Simulation summary

According to r2SCAN+SOC, holes in BaLaCuSe3 (space group Cmcm) has a S (600 K, doping 1e+18 cm⁻³) of 650 μV/K, a S (600 K, doping 1e+19 cm⁻³) of 452 μV/K, a S (600 K, doping 1e+20 cm⁻³) of 264 μV/K and a S (600 K, doping 1e+21 cm⁻³) of 117 μV/K.
At the r2SCAN shifted to the HSE06 gap level, NaRbGeO₃ (space group Pna2₁) shows a threshold energy for direct absorption of 1 per micrometer of 5.33 eV, a theoretical optical absorption onset relative to E_g of 0.31 eV, a threshold energy for direct absorption of 10 per micrometer of 6.18 eV, a coefficient of direct absorption for 589 nm light of 0.00 per μm and a limiting efficiency of a 0.5-micrometre-thick solar cell based on the direct absorption spectrum of 0.0 %.
At the r2SCAN+U level, NH₄NaMnP₂O₇·3H₂O (space group Cc) shows a theoretical smallest direct band-gap energy E_g,dir of 4.29 eV.
At the r2SCAN meta-GGA level, HfTiZnAl (space group P4mm) shows a hyperbolic window width of 0.00 eV and a mean imaginary part of the interband dielectric function from 800 to 2500 nm of 41.
At the r2SCAN meta-GGA level, Co₄Sc₃Si₄ (space group Immm) shows a mass density of 5.14 g/cm3.
At the DFT (PBEsol) level, ilmenite cadmium metastannate (space group R-3) (remark: without LO-TO splitting) shows an ω_max(Γ) of 596 cm^-1.
According to r2SCAN meta-GGA, ThLa₂ (space group I4/mmm) has a magnitude of C_Q(Th) of 1204 MHz and a max. NQR freq. (Th) of 361 MHz.
According to HSE06 hybrid DFT, a sulfur-for-phosphorus substitution in Ba₂GeP₂ (space group P2₁/c) (site 4e at 0.24 0.6 0.66) (remark: further charges may be stable) has an E(+/-) - E_VBM of 0.79 eV and an E_CBM - E(+/-) of 0.15 eV.
According to r2SCAN+U, NpFr₃Cl₆ (space group C2/m) has a theoretical smallest direct band-gap energy E_g,dir of 2.86 eV and a theoretical fundamental gap including spin–orbit effects of 2.61 eV.
According to r2SCAN meta-GGA, CoTi₄Ge₃ (space group I4/mcm) has a unit-cell edge length a of 9.763 Å, a cell length c of 4.985 Å, a mass density of 6.546 g/cm3, an average distance from each atom to its closest neighbor of 2.518 Å and a separation of the closest pair of atoms of 2.418 Å.
According to r2SCAN meta-GGA, CuBi₂AgO₂S₂ (space group P-4m2) has an in-plane electron effective mass m*_ab of 0.25 m_e and an electron mass parallel to the c-axis of 0.59 m_e.
According to r2SCAN+rVV10 with HSE06 band edges, a Bi₂Se₃(0001) [R-3m]/SrO₂(001) [I4/mmm] heterostructure has a valence-band edge of Bi₂Se₃ above that of SrO₂ of 0.19 eV.